With PBE, we obtain for Fe2CoPt2Ni3 (C2/m) a cell volume V (16 atoms) of 201.0 Å³.

With PET-OMat-S (machine-learned potential), we obtain for Fe2 Ni3 Pd1 Pt2 (C2/m) a cell volume V of 208.8 Å³ and a number of atoms in the cell of 16.

With PET-OMat-S+D3(BJ) (machine-learned potential), we obtain for Cl4 I2 Rb2 Se1 (I4/mmm) a cell volume V (18 atoms) of 586.3 Å³.

Calculations on Li1 O6 Ta1 Te1 (Imma) with MACE-MPA-0 (machine-learned potential) yield a cell volume V (36 atoms) of 554.0 Å³.

Calculations on Co2 Mo1 Ti3 (P4/mmm) with optB88-vdW yield a cell volume V (Z = 1) of 83.58 Å³ and a volume per atom of 13.93 Å³.

Calculations on cubic Ag2O (Pn-3m) with PBEsol yield a cell volume V of 104.3 Å³, a number of atoms in the cell of 6 and a volume per atom of 17.38 Å³.

Calculations on Br6 Rh1 Sb1 (C2) with r2SCAN+rVV10 yield a cell volume V of 478.9 Å³ and a number of atoms in the cell of 16.

With r2SCAN+rVV10, we obtain for Th3RuTe2 (C2/m) a cell volume V (Z = 4) of 730.6 Å³.

With LAK, we obtain for Li2TaNbO6 (R3) a cell volume V (hexagonal axes) of 325.7 Å³ and a number of formula units Z of 3.

With PBEsol, we obtain for Ge1 Li8 O6 (R-3) a cell volume V (hexagonal axes) of 361.5 Å³ and a number of atoms in the cell of 45.

With optB88-vdW, we obtain for Al1 In1 O3 (Imma) a cell volume V of 203.9 Å³ and a number of formula units Z of 4.

With LDA, we obtain for Mg1 O4 Zn3 (Cc) a cell volume V of 365.4 Å³, a number of formula units Z of 4 and a volume per atom of 11.42 Å³.